| Compound | Symmetry | Functional | Result |
|---|---|---|---|
| SrPt2Zn3 | Cmcm | r²SCAN | unit cell volume (24 atoms) 455.2 Å³ |
| CMo₂ | P3̄m1 | WC | unit cell volume 37.10 Å³; number of formula units Z 1 |